DFT results

1. yttrium platinum telluride Y6PtTe5 [C2/m]: r2SCAN+rVV10 elastic modulus c46 12.2 GPa
2. intermetallic WCo2Ni [I4/mmm]: PBEsol mean atomic volume 11 Å3/atom
3. thallium dysprosium scandium sulfide Tl2DyScS4 [P2/m]: r²SCAN m_h* (⊥ ab plane) 0.19 m0, m_h* along b 0.70 m0, hole eff. mass (a direction) 0.71 m0
4. sodium neptunium fluoride NaNp2F7 [C2/m]: r²SCAN magnetic moment 0.0 μ_B/atom
5. magnesium cadmium zinc oxide Mg6CdZnO8 [P4/mmm], (001) face: r²SCAN γ_surf 0.8 J/m^2
6. CdZn7S8 [Pm], Hg substituting for Zn (site 4 of 7), 1 in 14: vdW-DF3-opt1 (remark: doubtful: it includes the strain energy of another functional's geometry) energy of substitution 1.5 eV
7. LaCdTl [P63/mmc]: r²SCAN 5d-projected electron count per La site in the occupied bands 2.2, occupied La 5d band center relative to the Fermi level -1.84 eV, 4f-projected electron count per La site in the occupied bands 0.1, occupied La 4f band center relative to the Fermi level -1.21 eV, 4d-projected electron count per Cd site in the occupied bands 9.9, occupied Cd 4d band center relative to the Fermi level -9.14 eV
8. ordered Ga0.5Al0.5P [P-4m2]: r²SCAN maximum thickness-shear electromechanical coupling coefficient k² 0.1 %, maximum e_31,f 0.07 C/m2, largest energy harvesting figure of merit e_31,f²/ε 0.1 GPa
9. intermetallic Sr2PdAl2 [C2/c]: r²SCAN average Bader volume of Sr 22.3 Å³, average Bader volume of Pd 37.0 Å³, average Bader volume of Al 27.0 Å³
10. CaGa4 [I4/mmm], (001) surface, ending in Ca over Ga and, on the other side, ending in Ga over 2 Ga: r²SCAN mean E_surf 0.95 J/m^2, mean tensile surface stress τ (in-plane average) -0.3 N/m
11. intermetallic Nb4W3Mo4 [C2/m]: r²SCAN 4d-projected electron count per Nb site in the occupied bands 4.2, occupied Nb 4d band center relative to the Fermi level -2.25 eV, 5d-projected electron count per W site in the occupied bands 4.9, occupied W 5d band center relative to the Fermi level -2.43 eV, 4d-projected electron count per Mo site in the occupied bands 5.2, occupied Mo 4d band center relative to the Fermi level -2.42 eV
12. strontium magnesium rhodium oxide Sr2MgRhO6 [I4/m]: r²SCAN vibrational contribution to the free energy at 50 K 60 meV atom⁻¹, vibrational contribution to the free energy at 100 K 58 meV atom⁻¹, vibrational contribution to the free energy at 200 K 47 meV atom⁻¹, vibrational contribution to the free energy at 298 K 28 meV atom⁻¹, vibrational contribution to the free energy at 600 K -66 meV atom⁻¹, vibrational contribution to the free energy at 1000 K -248 meV atom⁻¹
13. intermetallic LaMnCo2 [R-3m]: r²SCAN magnetic moment 0.0 μ_B/atom
14. CdInPS [R3m]: HSE06+SOC intrinsic a-axis thermopower at 900 K -428 uV/K, intrinsic c-axis thermopower at 900 K -826 uV/K
15. ordered Ge0.75Si0.25 (110) surface [I-42d], 15.9 Å film, hydrogen-capped: r²SCAN γ (relative to bulk and molecular H2) 0.308 J/m^2
16. CoGaF5 [C2/c]: r2SCAN+U and HSE06 frequency of the most intense IR-active phonon 593 cm⁻¹, intensity of the strongest IR band 439 km/mol, total infrared absorption intensity 1817 km/mol, maximum polar-mode LO frequency ω_LO 701 cm⁻¹